Simulation summary

chalcopyrite BeGeP2 by full matrix elements in PBEsol, on HSE06's bands → mobility of holes computed using the full matrix elements 410 cm²/Vs